DFT results

| Compound | Space group | Functional | Remark | Result |
|---|---|---|---|---|
| Bi(HSeO3)(SeO3) | Cmc21 | r2SCAN+rVV10 and r2SCAN | - | elastic tensor component C11 75.0 GPa; elastic tensor component C12 2.7 GPa; elastic tensor component C13 6.3 GPa; elastic tensor component C22 35.9 GPa; elastic tensor component C23 -4.6 GPa; elastic tensor component C33 24.9 GPa |
| Sc10Ga3Bi3 | P-62m, hexagonal | r²SCAN | - | elastic tensor component C11 161 GPa; elastic tensor component C12 53.9 GPa; elastic tensor component C13 33.2 GPa; elastic tensor component C33 124 GPa; elastic tensor component C44 50.5 GPa |
| CsVF4 | P2/c, monoclinic | r2SCAN+U | - | elastic tensor component C46 -0.7 GPa |
| C16H12N2O2 | P-1, triclinic | r2SCAN+rVV10 | - | elastic tensor component C11 21.4 GPa; elastic tensor component C12 10.7 GPa; elastic tensor component C13 14.0 GPa; elastic tensor component C22 33.3 GPa; elastic tensor component C23 14.7 GPa; elastic tensor component C33 23.1 GPa |
| CuInMo2O8 | C2/c, monoclinic | r²SCAN | - | elastic tensor component C46 -10.3 GPa |
| Ca2CoZnN | P4/mmm, tetragonal | r²SCAN | - | elastic tensor component C11 134 GPa; elastic tensor component C12 12.3 GPa; elastic tensor component C13 28.7 GPa; elastic tensor component C33 254 GPa; elastic tensor component C44 41.0 GPa; elastic tensor component C66 16.0 GPa |
| dysprosium chromite | Pnma, orthorhombic | r2SCAN+U | - | elastic tensor component C44 94.2 GPa; elastic tensor component C55 123 GPa; elastic tensor component C66 125 GPa |
| BeZnGe2As4 | I-4, tetragonal | r²SCAN | - | elastic tensor component C16 -0.3 GPa |
| Fe9Ge | C2/m, monoclinic | r²SCAN | - | elastic tensor component C44 53.1 GPa; elastic tensor component C55 100 GPa; elastic tensor component C66 109 GPa; elastic tensor component C15 46.0 GPa; elastic tensor component C25 -22.0 GPa; elastic tensor component C35 -22.3 GPa |
| RuOCl2 | Immm, orthorhombic | r2SCAN+rVV10 | - | elastic tensor component C11 131 GPa; elastic tensor component C12 17.0 GPa; elastic tensor component C13 26.0 GPa; elastic tensor component C22 463 GPa; elastic tensor component C23 10.7 GPa; elastic tensor component C33 29.4 GPa |
| K4P2O6·4H2O | Cc, monoclinic | r²SCAN | - | elastic tensor component C44 21.3 GPa; elastic tensor component C55 10.5 GPa; elastic tensor component C66 14.2 GPa; elastic tensor component C15 5.5 GPa; elastic tensor component C25 2.2 GPa; elastic tensor component C35 -1.5 GPa |
| V2W2Mo5 | P-1, triclinic | r²SCAN | - | elastic tensor component C11 398 GPa; elastic tensor component C12 200 GPa; elastic tensor component C13 206 GPa; elastic tensor component C22 416 GPa; elastic tensor component C23 178 GPa; elastic tensor component C33 418 GPa |
| C22H27Cl2NPb | C2, monoclinic | r2SCAN+rVV10 | - | elastic tensor component C44 4.9 GPa; elastic tensor component C55 4.2 GPa; elastic tensor component C66 5.5 GPa; elastic tensor component C15 2.3 GPa; elastic tensor component C25 -0.9 GPa; elastic tensor component C35 -0.5 GPa |
| Ba2SrSeO6 | Fm-3m | r²SCAN | - | elastic tensor component C11 231 GPa; elastic tensor component C12 59.1 GPa; elastic tensor component C44 47.0 GPa |
| C17H14CuN3S | P-1 | r2SCAN+rVV10 | - | elastic tensor component C24 2.8 GPa; elastic tensor component C25 -0.5 GPa; elastic tensor component C26 1.4 GPa; elastic tensor component C34 -0.3 GPa; elastic tensor component C35 -3.3 GPa; elastic tensor component C36 0.7 GPa |
| PtInBi | F-43m, cubic | r²SCAN | - | elastic tensor component C11 134 GPa; elastic tensor component C12 76.3 GPa; elastic tensor component C44 18.3 GPa |
| La3Mg7Ge4 | C2/m, monoclinic | r²SCAN | - | elastic tensor component C46 0.5 GPa |
| barium monoferrite | Cmc2_1, orthorhombic | r2SCAN+U and HSE06 | - | elastic tensor component C44 33.1 GPa; elastic tensor component C55 30.4 GPa; elastic tensor component C66 32.4 GPa |
| BaCu2Ge2O7 | Pnma, orthorhombic | r²SCAN | - | elastic tensor component C44 54.5 GPa; elastic tensor component C55 35.0 GPa; elastic tensor component C66 42.9 GPa |
| Cu2Ag2AuZn2 | C2/m, monoclinic | r²SCAN | - | elastic tensor component C44 60.3 GPa; elastic tensor component C55 27.5 GPa; elastic tensor component C66 60.8 GPa; elastic tensor component C15 -12.1 GPa; elastic tensor component C25 1.9 GPa; elastic tensor component C35 13.0 GPa |
| Cs2KInBr6 | P2_1/c, monoclinic | r2SCAN+rVV10 | - | elastic tensor component C11 21.3 GPa; elastic tensor component C12 18.1 GPa; elastic tensor component C13 15.4 GPa; elastic tensor component C22 22.7 GPa; elastic tensor component C23 10.8 GPa; elastic tensor component C33 32.0 GPa |
| CoNiAs4 | P2/m, monoclinic | r²SCAN | - | elastic tensor component C44 67.5 GPa; elastic tensor component C55 123 GPa; elastic tensor component C66 120 GPa; elastic tensor component C15 1.8 GPa; elastic tensor component C25 3.2 GPa; elastic tensor component C35 -1.8 GPa |
| TaNi2B4 | Immm, orthorhombic | r²SCAN | - | elastic tensor component C44 96.5 GPa; elastic tensor component C55 93.3 GPa; elastic tensor component C66 169 GPa |
| ordered AgGaTe1.5S0.5 | C2, monoclinic | r2SCAN+rVV10 and r2SCAN | - | elastic tensor component C46 -1.0 GPa |
| Rh3PtZn4 | R-3m, rhombohedral | r²SCAN | - | elastic tensor component C11 327 GPa; elastic tensor component C12 142 GPa; elastic tensor component C13 123 GPa; elastic tensor component C33 345 GPa; elastic tensor component C44 73.4 GPa; elastic tensor component C14 -26.9 GPa |
| In3GeO6 | Cmc2_1, orthorhombic | r²SCAN | - | elastic tensor component C44 30.3 GPa; elastic tensor component C55 47.5 GPa; elastic tensor component C66 39.8 GPa |
| phospham | P2/c, monoclinic | r²SCAN | - | elastic tensor component C46 -31.9 GPa |
| Cu2ZrSe2S | C2/m | r²SCAN | - | elastic tensor component C44 17.5 GPa; elastic tensor component C55 28.1 GPa; elastic tensor component C66 19.5 GPa; elastic tensor component C15 16.0 GPa; elastic tensor component C25 9.9 GPa; elastic tensor component C35 11.2 GPa |
| Ir4Ge5 | P21/m | r²SCAN | - | elastic tensor component C46 4.3 GPa |
| NaLuCl4 | Pbcn, orthorhombic | r2SCAN+rVV10 | - | elastic tensor component C44 11.7 GPa; elastic tensor component C55 13.7 GPa; elastic tensor component C66 8.0 GPa |
| Zn8Ga | I4/mmm, tetragonal | r²SCAN | elastically unstable | elastic tensor component C11 93.3 GPa; elastic tensor component C12 106 GPa; elastic tensor component C13 56.7 GPa; elastic tensor component C33 142 GPa; elastic tensor component C44 -4.8 GPa; elastic tensor component C66 45.3 GPa |
| potassium dihydrogen phosphate | Fdd2, orthorhombic | r²SCAN | - | elastic tensor component C11 41.9 GPa; elastic tensor component C12 28.8 GPa; elastic tensor component C13 14.7 GPa; elastic tensor component C22 42.8 GPa; elastic tensor component C23 14.7 GPa; elastic tensor component C33 58.0 GPa |